DFT results

| Compound | Symmetry | Case | Functional | Energy of cleavage [J/m²] |
|---|---|---|---|---|
| Hf3TiS8 | P2/m | sheet, 1 layer | PBE+D3(BJ) | 0.42 |
| GaInSeTe | R3m | 2D slab, number of layers: 1 | PET-OMAD-S+D3(BJ) (machine-learned potential) | 0.50 |